{"formula": "La₂(CN₂)₃", "sg": "R-3c, no. 167", "xc": "r2SCAN+rVV10", "cell volume per atom [Å3/atom]": 19.2}
{"formula": "KBi₂O₃I", "sg": "P6mm, no. 183", "xc": "G0W0 with spin-orbit coupling", "calculated band gap [eV]": 4.52}
{"formula": "Li₆AlCrO₄F₄", "sg": "P2/c, no. 13", "xc": "r2SCAN+U", "D_calc [g cm⁻³]": 3.30, "energy above the convex hull of competing phases [meV atom⁻¹]": 3}
{"formula": "CsFeOS", "sg": "Ima2, no. 46", "xc": "DFT-r2SCAN", "E_form [eV atom⁻¹]": -1.44}